{"compound": "monoclinic YP5O14", "space_group": "#15", "system": "V_Y, site 4e at 0 0.47 0.25", "method": "r2SCAN with HSE06 band edges", "unpaired electrons (charge +2)": 1, "unpaired electrons (charge +1)": 0.00, "unpaired electrons (charge 0)": 1, "unpaired electrons (charge -2)": 1, "unpaired electrons (charge -3)": 0.00}
{"compound": "YGaS3", "space_group": "Ama2", "system": "Zr on Y's site", "method": "r2SCAN+rVV10 with HSE06 band edges", "remark": "further charges may be stable", "unpaired electrons (charge +1)": 0.00, "unpaired electrons (charge 0)": 1}
{"compound": "monoclinic Al7BN8", "space_group": "#8", "system": "Eu_Al, site 4b at 0.34 0.24 0.17", "method": "r2SCAN with HSE06 band edges", "unpaired electrons (charge +2)": 4, "unpaired electrons (charge +1)": 5, "unpaired electrons (charge 0)": 6, "unpaired electrons (charge -1)": 7}
{"compound": "AgC6F5", "space_group": "Cmcm", "system": "interstitial H", "method": "r2SCAN+rVV10 with HSE06 band edges", "unpaired electrons (charge +1)": 0.00, "unpaired electrons (charge 0)": 1, "unpaired electrons (charge -1)": 0.00}